{"compound": "Zr3Mo2Al3B", "space_group": "P63/mcm", "method": "r2SCAN meta-GGA", "minimum plasma frequency over all directions [eV]": 2.77, "ωp (maximum over directions) [eV]": 3.08, "RMS Fermi velocity vF,rms [10⁵ m/s]": 3.19, "ρλ [10⁻¹⁶ Ω m²]": 21.0, "ρλ along the best axis [10⁻¹⁶ Ω m²]": 19.1, "worst-axis ρλ product [10⁻¹⁶ Ω m²]": 22.1}